DFT results

NiFeO3 [R3] | r2SCAN+U | valence band effective density of states Nv at 300 K: 5.9e+20 cm⁻³ | separation of the two highest valence bands in the VBM spin channel: 0.06 eV | splitting between the highest spin-up and highest spin-down valence states: 0.07 eV
Mn2Ni4PtPd [Pmmm] | hybrid DFT (HSE06) (remark: doubtful: it relaxed to a cell whose proportions differ from the given one's by over 8%) | net magnetization: 1.50 μB per atom
KH [Fm-3m], interstitial Cu | r2SCAN with HSE06 band edges | ZPL position for hole capture by a center of charge -1: 3.42 eV | dFC (hole capture, initial charge state -1): 1.05 eV | luminescence peak if a centre of charge -1 captures a hole radiatively: 2.37 eV | free-to-bound emission linewidth at 300 K (hole capture in charge state -1): 0.73 eV
Mg3Mn4O7 [Immm] | r2SCAN+U | elastic stiffness constant C44: 103 GPa | elastic stiffness constant C55: 69.1 GPa | elastic stiffness constant C66: 104 GPa
Ba2ZnSi2O7 [C2/c], potassium at the barium position (K_Ba) | r2SCAN with HSE06 band edges (remark: further charges may be stable) | zero-phonon line for electron capture in charge state 0: 4.67 eV | reorganisation energy λ for electron capture by a centre of charge 0: 1.05 eV | mean phonon energy ħω for electron capture at q = 0: 68 meV | lower bound to the Huang-Rhys S factor for electron capture at a centre in charge state 0: 15.6 | classical ΔEb for nonradiative electron capture at charge 0: 3.10 eV | PL peak position for radiative electron capture by the 0 charge state: 3.61 eV
GaSb0.375As0.625/AlSb0.1875As0.8125 interface, coherently strained to (001)-oriented AlSb0.1875As0.8125 | HSE06 + spin-orbit coupling | valence band lineup (GaSb0.375As0.625 measured from AlSb0.1875As0.8125): 0.728 eV | theoretical Eg(GaAs0.625Sb0.375): 0.806 eV | theoretical Eg(AlAs0.8125Sb0.1875): 1.649 eV
alpha-vanadia, sulfur at the oxygen position (S_O), Wyckoff position 4e at (0.25, 0.1, 0.49) | hybrid DFT (HSE06) (remark: further charges may be stable) | (+4/0) CTL above the VBM: 2.32 eV
YNi4Si [Cmmm] | DFT (r2SCAN) (remark: metallic, and in good metals electrons carry most of the heat) | Wiedemann–Franz electronic thermal conductivity at 300 K: 49 W/m-K | B/G ratio: 2.15 | compressional wave velocity: 6.12 km/s | sound velocity vT (shear mode): 3.28 km/s | Debye velocity: 3.66 km/s | characteristic Debye temperature Θ: 460 K | minimal lattice thermal conductivity (k_min): 1.3 W/m-K
RaLa2Mn2O7 [I4/mmm] | r2SCAN+U | real relative permittivity (n² − k²) at 633 nm: 1.4 | imaginary part of the relative permittivity at 633 nm: 1.9
SrPd3Sn2 [P6/mmm] | DFT (r2SCAN) (remark: metallic, and in good metals electrons carry most of the heat) | B/G ratio: 2.43 | compressional wave velocity: 4.19 km/s | sound velocity vT (shear mode): 2.16 km/s | Debye velocity: 2.42 km/s | characteristic Debye temperature Θ: 259 K | minimal lattice thermal conductivity (k_min): 0.61 W/m-K
Cu2GaAlTe2S2 [C2] | strained cells' stresses (r2SCAN) | longitudinal elastic modulus (AMSET input): 108 GPa
Li3VO4·8H2O [P1] | r2SCAN+rVV10 and r2SCAN | largest longitudinal piezoelectric stress constant: 0.26 C/m2 | maximum longitudinal piezoelectric strain constant: 6.4 pC/N | highest piezoelectric d constant for shear deformation: 9.2 pC/N | magnitude of the piezoelectric charge constant under hydrostatic pressure: 3.5 pC/N | maximum longitudinal g coefficient: 138 mV m/N | largest electromechanical coupling k_t²: 2.4 %
AcCu2Al5 [Immm] | DFT (r2SCAN) | −ΔE for reaction with Mg(s): 0.00 eV per Mg atom | first-stage gravimetric Mg uptake capacity: 0.0 %
Ti2W13Mn [R-3m], double counting: fixed, bands: pbesol, kelvin: 600 | PBEsol+DMFT at 600 K with a fixed double counting | magnetic-ion contribution to the states at the poorer edge of the DMFT gap (0 if there is no gap or a wide band sets it): 0.00 %
potassium niobium oxide [Pm], zirconium at the potassium position (Zr_K), substituted fraction x = 1/6 | DFT (r2SCAN) (remark: doubtful: the moment doesn't fit the electron count, so bands are partly filled on this k-mesh) | cell spin magnetic moment: 0.666 Bohr magnetons | largest local spin magnetic moment μ_spin: 0.118 Bohr magnetons
Ca2CoNbO6 [P21/c] | r2SCAN+U | elastic stiffness constant C44: 111 GPa | elastic stiffness constant C55: 97.6 GPa | elastic stiffness constant C66: 124 GPa | elastic stiffness constant C15: -0.7 GPa | elastic stiffness constant C25: -4.3 GPa | elastic stiffness constant C35: 8.4 GPa
RbAuI2Br6 [P-1] | r2SCAN+rVV10 | electron occupation of the 4p subshell per bromine atom: 5.3 | VBM-referenced center of mass of the occupied Br 4p partial DOS: -1.92 eV
Ca4CuAuN2 [Amm2] | DFT (r2SCAN) | Vzz at the Cu nucleus: -2.95 ×10²¹ V/m² | ηQ(Cu): 0.71 | abs(CQ) for Cu: 15.7 MHz | frequency of the uppermost Cu NQR line: 8.50 MHz
cubic ZnSe(110) covered by cubic GaAs(110) | r2SCAN+rVV10 with HSE06 band edges | valence band lineup (GaAs measured from ZnSe): 1.03 eV | conduction band lineup (GaAs measured from ZnSe): -0.01 eV; vs experiment: the interface of GaAs with ZnSe: valence band offset 0.96 eV (GaAs's edge is the higher), conduction band offset 0.059 eV (in size, 298 K, transverse acoustoelectric voltage spectroscopy)
InNiF6 [R-3], spins alternating (10-11) planes | hybrid DFT (HSE06) (remark: doubtful) | theoretical energy gap: 2.69 eV
La6CrSn2S14 [P1] | DFT (r2SCAN) | formation energy relative to the convex hull: 23 meV atom⁻¹ | cohesion energy: 5.13 eV per atom | density ρ: 4.64 g/cm³ | heat of formation with spin-orbit effects included: -1.868 eV per atom
MgBeSi2As4 [I-4], -1% biaxial strain in the (001) plane | DFT (LDA) (remark: doubtful) | electron effective mass m*: 0.39 m_e
CdSb-type zinc monoantimonide | r2SCAN + spin-orbit coupling (remark: The undoped crystal's own electrons and holes change the coefficient by 10 μV/K or more up to 10¹⁹ per cm³ at 600 K and up to 10¹⁹ at 900 K, and the second set's often at heavier doping and lower temperature too. Those values, of which some even have their sign reversed, hang on the gap, and on giving electrons and holes the same relaxation time. r2SCAN usually makes a gap too narrow. HSE06 gives these bands a gap of 0.57 eV) | intrinsic carrier conc. (T = 300 K): 1.3e+16 cm⁻³ | intrinsic carrier conc. (T = 600 K): 1.1e+18 cm⁻³ | intrinsic carrier conc. (T = 900 K): 6.9e+18 cm⁻³
SrMg2Bi2 [P-3m1] | HSE06 + spin-orbit coupling | intrinsic σ/τ at 300 K: 5.4e-05 ×10¹⁸ per Ω m s | intrinsic σ/τ at 600 K: 0.018 ×10¹⁸ per Ω m s | intrinsic σ/τ at 900 K: 0.22 ×10¹⁸ per Ω m s